Calculated properties

| Compound | Symmetry | Case | Theory | Result | measured |
|---|---|---|---|---|---|
| Sn2Yb4O | I4/mmm | - | DFT-r2SCAN | density 9.01 g/cm^3; signed distance to the hull of all other phases (positive above) 11 meV atom⁻¹; cohesive energy Ec 3.97 eV/atom; density of states at the Fermi level 2.51 per eV per atom | - |
| HgPrTlTe3 | Cmcm | - | r²SCAN+rVV10 | density 7.62 g/cm^3; signed distance to the hull of all other phases (positive above) 5 meV atom⁻¹ | - |
| Al2CuY | Cmcm | - | DFT-r2SCAN | density 4.74 g/cm^3; signed distance to the hull of all other phases (positive above) 32 meV atom⁻¹; cohesive energy Ec 4.29 eV/atom; density of states at the Fermi level 0.34 per eV per atom | - |
| CsNi3F12 | P-1 | - | r²SCAN+U | density 4.03 g/cm^3 | - |
| AlBeBaI7 | P1 | - | r²SCAN+rVV10 | density 4.23 g/cm^3; cohesive energy Ec 3.09 eV/atom | - |
| Co3Se4O10Cl2 | C2/m | - | r²SCAN+rVV10 | density 4.40 g/cm^3; signed distance to the hull of all other phases (positive above) -7 meV atom⁻¹; cohesive energy Ec 3.96 eV/atom | - |
| ZnAu2Sc | Fm-3m | - | DFT-r2SCAN | density 12.05 g/cm^3; signed distance to the hull of all other phases (positive above) 30 meV atom⁻¹; cohesive energy Ec 3.73 eV/atom; density of states at the Fermi level 0.45 per eV per atom | - |
| MnSi | Pm-3m | non-spin-polarized | DFT-r2SCAN | density 6.52 g/cm^3; cohesive energy Ec 4.06 eV/atom; density of states at the Fermi level 0.898 per eV per atom | MnSi (P213): density 5.9 g/cm³ (given as specific gravity) |
| MgCa2O2Br2 | I4/mmm | - | r²SCAN+rVV10 | density 3.84 g/cm^3; signed distance to the hull of all other phases (positive above) 64 meV atom⁻¹; cohesive energy Ec 4.86 eV/atom | - |
| PbTl2ThPo4 | P2/m | - | r²SCAN+rVV10 | density 9.15 g/cm^3; signed distance to the hull of all other phases (positive above) 5 meV atom⁻¹; cohesive energy Ec 3.60 eV/atom | - |
| AlReTa2 | Fm-3m | - | DFT-r2SCAN | density 14.64 g/cm^3; signed distance to the hull of all other phases (positive above) 262 meV atom⁻¹; cohesive energy Ec 6.92 eV/atom; density of states at the Fermi level 0.70 per eV per atom | - |
| HfMoO7Te | P21/m | - | r²SCAN+D4 | density 4.93 g/cm^3; signed distance to the hull of all other phases (positive above) 26 meV atom⁻¹ | - |